First-principles data

r²SCAN+rVV10 run on amorphous phosphorus-selenium (12 at.% P and 88 at.% Se) (remark: a learned potential made the glass) finished: density = 4.00 g/cm³
r²SCAN run on Hf2AgN in Cmcm finished: unscreened plasma energy of free electrons = 3.21 eV, least unscreened plasma energy over polarisations = 2.40 eV, lowest plasmon = 15.07 eV, plasmonic quality −ε1/ε2 at 633 nm = 0.09, sunlight absorbed by an opaque piece = 44 %, daylight through a 10 nm film = 25 %